Sr8Pa3RuF44 in P1 | r²SCAN | crystal density 4.27 g/cm3 | energy above the lowest-energy combination of other phases 51 meV atom⁻¹ | E_coh 4.70 eV per atom
CuAg2Al3O6 in C2/m | HSE06 (remark: doubtful: it includes the strain energy of another functional's geometry) | ΔH_mix relative to CuAlO2 (R-3m) and AgAlO2 (R-3m) 12.66 meV atom⁻¹
B32 NaTl | r²SCAN | density of states at the Fermi level with spin-orbit coupling 0.18 per eV per atom
wolframite-type MgWO4 in P2/c, Bi substituting for W, 1 in 8 | LDA (remark: doubtful: it includes the strain energy of another functional's geometry) | ΔE_sub 7.94 eV
Ba6Lu2W3O18 in R-3m, at 600 K | r²SCAN | lattice thermal conductivity κ_L of an individual 100 nm crystallite along the a axis 1.6 W/mK | κ_L along b in a single 100 nm grain 1.6 W/mK | lattice thermal conductivity κ_L of an individual 100 nm crystallite along the c axis 1.1 W/mK
Cs2AlGaF8 in I4/mmm | r²SCAN | static dielectric constant 7.0
ScCoRhSn in F-43m | r²SCAN | absorption cross section per unit volume of a small sphere in water from 400 to 700 nm 14 μm²/μm³ | absorption cross section per unit volume of a small sphere in water from 700 to 1350 nm 5.2 μm²/μm³
InGa4AsSb4 in R3m | PET-OMat-S (machine-learned potential) (remark: metallic, and in good metals electrons carry most of the heat; the lattice part leaves out scattering by electrons, so may be too high) | wavenumber of the lowest-lying optical phonon at the Brillouin zone centre (negative if imaginary) 28.71 cm^-1 | directionally averaged lattice thermal conductivity κ_L at room temperature 6.632 W/mK | κ_lat ⊥ c at room temperature 7.655 W/mK | direction-averaged lattice contribution to the thermal conductivity at room temperature with every element isotopically pure 6.696 W/mK
Cu3NbTe3S in R3m, negative charge carriers (e⁻) | HSE06 + spin-orbit coupling | thermoelectric power at 600 K and a carrier density of 1e+18 cm⁻³ -691 uV/K | thermoelectric power at 600 K and a carrier density of 1e+19 cm⁻³ -493 uV/K | thermoelectric power at 600 K and a carrier density of 1e+20 cm⁻³ -296 uV/K | thermoelectric power at 600 K and a carrier density of 1e+21 cm⁻³ -114 uV/K
Hf2ZrSnN in Cmcm | r²SCAN | ρ × λ (worst axis) 39.2 ×10⁻¹⁶ Ω m²
CePuCl6 in P-6 | r2SCAN+U | mean Ce Bader volume 18.9 Å^3 | mean Pu Bader volume 19.3 Å^3 | mean Cl Bader volume 27.0 Å^3
Cs6InAs3 in P2_1/m | r2SCAN and r2SCAN+rVV10 | max. polar LO freq. 224 cm^-1
MgCr5Se8 in F-43m | r²SCAN | computed band gap E_g 0.00 eV
Ho4Rh7Ge6 in Im-3m | r²SCAN | absorption cross section per unit volume of a small sphere in water from 400 to 700 nm 13 μm²/μm³ | absorption cross section per unit volume of a small sphere in water from 700 to 1350 nm 4.1 μm²/μm³
Sr2Pd3ZnGe4 in P-4m2 | r²SCAN | PDOS(E_F) of strontium 4d orbitals per eV per atom of Sr 0.40 | PDOS(E_F) of palladium 4d orbitals per eV per atom of Pd 0.29 | PDOS(E_F) of zinc 3d orbitals per eV per atom of Zn 0.017 | PDOS(E_F) of germanium 4s orbitals per eV per atom of Ge 0.061 | PDOS(E_F) of germanium 4p orbitals per eV per atom of Ge 0.54
Rb2KHoF6 in P21/c | r²SCAN | static dielectric constant 7.6